Simulation summary

Formula, Space group, System, Functional, Remark, Result
Sr2AlGeP, P21/m, "P on Ge's site, in the growth that favours it most", r2SCAN+rVV10 with HSE06 band edges, -, formation energy E_f of the defect with charge +1 for a Fermi level at the top of the valence band 0.26 eV; formation energy E_f of the defect with charge 0 for a Fermi level at the top of the valence band 0.92 eV
Ti₂ScKO₆, #15, -, WC, doubtful: it includes the strain energy of another functional's geometry, E_form -3.08 eV per atom
GaSr₃Sb₃, #14, -, r2SCAN+rVV10 shifted to the HSE06 gap, -, calculated onset–gap separation (E_onset − E_gap) 0.49 eV; optical absorption edge at 10 μm⁻¹ (direct transitions only) 1.82 eV; absorption coefficient at 589 nm from direct transitions 18 per μm; maximum theoretical PV efficiency for a 0.5-micrometer-thick absorber (direct absorption only) 18.5 %
Lu₄Te₄O₂₆S₄, #2, -, an optimally tuned hybrid with spin-orbit coupling, -, calculated energy gap 6.31 eV
fergusonite yttrium niobate, -, "strontium substitutional on niobium, 1 out of 4", HSE06, doubtful: it includes the strain energy of another functional's geometry, ΔE_sub 8.93 eV
Sn₂V₃Ti₃, #25, -, r²SCAN, -, density of states at the Fermi energy 0.84 per eV per atom
GaZn₂Au, #160, -, r²SCAN, -, E_form -0.07 eV per atom
Na4SnSe4, P-421c, -, TASK, -, "calculated E_g,dir^TASK − E_g,fund^TASK 0.00 eV"